Computed values

Cs2ZnSn3Se8 (P212121); r²SCAN0; unit cell volume: 1911 Å³; number of atoms in the cell: 56
Ba2CaAu (P4/mmm); PET-MAD-S 1.6 (machine-learned potential); unit cell volume (4 atoms): 168.5 Å³
delta′-NbN (P63/mmc); PET-OMat-S (machine-learned potential); unit cell volume: 43.72 Å³; number of formula units Z: 2; volume per atom: 10.93 Å³
CsCl-type CoFe; r²SCAN; unit cell volume (Z = 1): 22.87 Å³; volume per atom: 11.44 Å³
GeTiO3 (R-3); LDA; unit cell volume (hexagonal axes, 30 atoms): 394.0 Å³
LiPt2ScO6 (Cmmm); r²SCAN; unit cell volume (Z = 2): 219.0 Å³; volume per atom: 10.95 Å³
vacancy-ordered double perovskite Cs2HfCl6; r²SCAN+U; unit cell volume: 1155 Å³; number of atoms in the cell: 36
CoC6N6H3 (P-31m); PBEsol; unit cell volume: 199.8 Å³; number of formula units Z: 1
NaGeRuO5 (C2/c); r²SCAN; unit cell volume: 382.1 Å³; number of atoms in the cell: 32; volume per atom: 11.94 Å³
Sn5S6 (R-3m); rev-vdW-DF2; unit cell volume (hexagonal axes): 792.1 Å³; number of atoms in the cell: 33; volume per atom: 24.00 Å³
1T-LiTiS2 (P-3m1); r²SCAN; unit cell volume: 64.56 Å³; number of atoms in the cell: 4
Mn2FePdCoNi (I4mm); PBEsol; unit cell volume (24 atoms): 293.4 Å³
YRhGa3Ge (I4/mmm); r²SCAN; unit cell volume: 423.4 Å³; number of formula units Z: 4
MoPt2-type VNi2; MACE-MPA-0 (machine-learned potential); unit cell volume (Z = 2): 69.40 Å³
CaPdAs (I4_1md); r²SCAN; unit cell volume (12 atoms): 256.3 Å³
GeAsSe (Pnna); r²SCAN+D4; unit cell volume (Z = 8): 622.8 Å³
ZrSe2 (P6_3/mmc); r²SCAN+rVV10; unit cell volume (12 atoms): 304.9 Å³
La4SbP2Se (P2/m); MACE-MPA-0 (machine-learned potential); unit cell volume: 237.3 Å³; number of formula units Z: 1
SnGeSbGaTe5 (P3m1); rVV10; unit cell volume (9 atoms): 280.1 Å³
tetradymite-type Bi2Te2Se (R-3m); HSE06+D3; unit cell volume (hexagonal axes): 488.7 Å³; number of formula units Z: 3; volume per atom: 32.58 Å³
Ti3ZnB4 (Pmmm); r²SCAN; unit cell volume (Z = 1): 80.96 Å³
Ga2SbBi (I-42d); PET-MAD-S 1.6 (machine-learned potential); unit cell volume: 488.4 Å³; number of atoms in the cell: 16
Mg2RuH6 (Fm-3m); MACE-MPA-0 (machine-learned potential); unit cell volume (Z = 4): 294.9 Å³
In2AlP2As (I-4m2); GFN1-xTB (tight binding); unit cell volume: 297.2 Å³; number of atoms in the cell: 12
Ni6Ga4AlTl (I4/mmm); HSE06; unit cell volume: 304.2 Å³; number of formula units Z: 2
LiTlSnAs2 (P-4m2); MACE-MPA-0 (machine-learned potential); unit cell volume: 155.8 Å³; number of atoms in the cell: 5
SnSi3O8 (Immm); PBE; unit cell volume: 220.0 Å³; number of formula units Z: 2; volume per atom: 9.166 Å³
Na2SrSe2 (P-3m1); r²SCAN+rVV10; unit cell volume (5 atoms): 136.6 Å³
BaSrFe2Rh2P4 (C222); r²SCAN; unit cell volume: 365.6 Å³; number of formula units Z: 2
GdAl23Ge6O48 (Pm); PBE0; unit cell volume: 776.1 Å³; number of formula units Z: 1; volume per atom: 9.950 Å³
Hf2ON2 (P1); r²SCAN; unit cell volume (Z = 4): 235.8 Å³
ZnCu2Al2Te6 (P1); PET-OMat-S (machine-learned potential); unit cell volume: 322.5 Å³; number of formula units Z: 1